Calculated properties

a film of YF3(101) (Pnma) on NiAl(111) (Pm-3m) was studied in r2SCAN+rVV10 (remark: an idealized interface; this method failed its lab check), where its inverse interface capacitance with relaxed ions equals 0.2 m²/F and its added equivalent oxide thickness with relaxed ions equals 0.1 Å.